First-principles data

Nb7B6C3 in Cmmm, (010) surface, ending in NbC over Nb and, on the other side, ending in NbC over NbC and Nb by DFT-r2SCAN → averaged surface energy E_surf 1.93 J/m², azimuthally averaged mean surface stress (tensile > 0) 3.4 N/m
TaIr₂Zn in Pmmm by DFT-r2SCAN → colour parameter L* 77, colour parameter a* 1, b* value 1, CIELAB chroma C* 2
K2BeGeSe4 in I-4 by r2SCAN+rVV10 shifted to the HSE06 gap → direct absorption onset at α = 1 μm⁻¹ 3.15 eV, computed absorption onset relative to the band gap 0.29 eV, direct absorption onset at α = 10 μm⁻¹ 3.39 eV, direct absorption coefficient at 589 nm 0.00 per μm, limiting efficiency of a 0.5-micrometre-thick solar cell based on the direct absorption spectrum 3.0 %
(112)-oriented TlAgTe surface in Pnma by r2SCAN+rVV10 → surface energy σ 0.44 J/m²
CsPuWO6 in Imma by DFT-r2SCAN → Pu-site μ_spin magnitude (incl. SOC) 2.51 Bohr magnetons
Sc₁₁Fe₄Ga₉ in Cmmm by DFT-r2SCAN → partial DOS of Sc 3d states at EF per eV and Sc atom 0.46, partial DOS of Fe 3d states at EF per eV and Fe atom 0.46, partial DOS of Ga 4s states at EF per eV and Ga atom 0.010, partial DOS of Ga 4p states at EF per eV and Ga atom 0.18
Mg6PdZn in I4/mmm by DFT-r2SCAN → optical absorption per unit volume of a small spherical particle in water between 400 and 700 nm 8.5 μm²/μm³, optical absorption per unit volume of a small spherical particle in water between 700 and 1350 nm 2.5 μm²/μm³
Zr3Mn2Ga6 in Pmmn by DFT-r2SCAN → partial DOS of Zr 4d states at EF per eV and Zr atom 0.93, partial DOS of Mn 3d states at EF per eV and Mn atom 0.96, partial DOS of Ga 4s states at EF per eV and Ga atom 0.020, partial DOS of Ga 4p states at EF per eV and Ga atom 0.20
Y₃LuO₆ in P3m1 by MACE-MPA-0 (machine-learned potential) → lowest zone-center optical phonon frequency (negative if imaginary) 69.47 cm⁻¹
SrCO₃ in R3m, -0.75% strain applied along the [0001] axis by DFT-r2SCAN → total energy per atom referenced to zero strain 0.199 meV per atom, longitudinal stress in uniaxial tension (+) or compression (−) -0.322 GPa
Sr₃Pd₂O₆ in C2/c by DFT-r2SCAN → B/G 2.02, speed of longitudinal sound waves 5.40 km s⁻¹, speed of sound (transverse waves) 2.95 km s⁻¹, average sound speed v_avg 3.29 km s⁻¹, characteristic Debye temperature Θ 405 K, theoretical minimum κL 1.1 W/mK
SrNb₂F₁₁ in Ibam by DFT-HSE06 → computed bandgap 0.00 eV